Calculated properties

We ran PET-MAD-S 1.6+D3(BJ) (machine-learned potential) on MgCd4S2Se3 [R3m] and found that its lowest optical phonon at the zone centre (negative if imaginary) is 24.24 cm⁻¹.
When B2Al2PSb2As [C2, no. 5] is calculated with PET-OMAD-S (machine-learned potential), the shear modulus (Hill average) is 47.55 GPa, the Young's modulus (Hill average) is 119.8 GPa, the Poisson's ratio (Hill average) is 0.260, the Vickers hardness (empirical estimate) is 7.181 GPa, the longitudinal speed of sound in a polycrystal is 5.712 km/s and the transverse speed of sound in a polycrystal is 3.252 km/s.